First-principles data

TaCoCuAl intermetallic in F-43m
functional: GGA-PBEsol
unit cell volume: 209.9 Å³
number of atoms in the cell: 16

tungsten trisulfide in P4/nmm
functional: r²SCAN
volume of the conventional unit cell (8 atoms): 241.5 Å³

thenardite (Na2SO4) in Fddd
functional: WC
unit-cell volume (56 atoms): 714.5 Å³

strontium indium cobalt oxide SrInCoO4 in P-6
functional: PBE+U
unit-cell volume (21 atoms): 267.5 Å³

holmium ruthenium silicide HoRuSi2 in P2_1/m
functional: r²SCAN
unit-cell volume: 139.4 Å³
number of formula units Z: 2

magnesium zirconium arsenide MgZr3As in Pm-3m
functional: MACE-MPA-0 (machine-learned potential)
cell volume V: 128.0 Å³
number of formula units Z: 1

WRu6Si5 in Cmmm
functional: r²SCAN
unit cell volume (24 atoms): 310.0 Å³

B3 magnesium oxide
functional: PET-MAD-S 1.6 (machine-learned potential)
unit cell volume (Z = 4): 95.23 Å³

neodymium silver oxide NdAgO2 in R-3m
functional: r²SCAN
unit cell volume (hexagonal axes): 222.4 Å³
number of atoms in the cell: 12

Ti2PtPdIn2 intermetallic in P-6m2
functional: r²SCAN
unit cell volume: 103.7 Å³
number of formula units Z: 1

CrIr2Pd intermetallic in R-3m
functional: GGA-PBEsol
unit-cell volume (hexagonal axes): 162.3 Å³
number of formula units Z: 3
volume per atom: 13.52 Å³

indium monoxide in I4/mmm
functional: GGA-PBEsol
cell volume: 145.4 Å³
number of formula units Z: 4

Sc2RhPd in Fm-3m
functional: r²SCAN
cell volume V: 275.2 Å³
number of formula units Z: 4

O3-NaRhO2 in R-3m
functional: PET-MAD-S 1.6 (machine-learned potential)
volume of the unit cell (hexagonal axes, Z = 3): 127.4 Å³

In4AlP3As2 in I-4m2
functional: r²SCAN
conventional cell volume: 512.7 Å³
number of formula units Z: 2

TiSiC2 in P3m1
functional: GGA-PBEsol
unit cell volume (8 atoms): 92.52 Å³